r2SCAN predicts that CoFe<sub>2</sub>Pt<sub>3</sub> (space group P2/m) has a lattice parameter a of 4.617 angstrom, a unit-cell parameter b of 2.711 angstrom, a lattice constant c of 6.596 angstrom, a calculated density of 15.21 g/cm³, an average nearest-neighbour interatomic distance of 2.659 angstrom and a ∠(a, c) of the conventional cell of 92.03 deg.
r2SCAN predicts that AuZn<sub>4</sub>Zr (space group P6/mmm) has a lowest ω<sub>opt</sub>(Γ) (< 0 if imaginary) of 69.30 1/cm.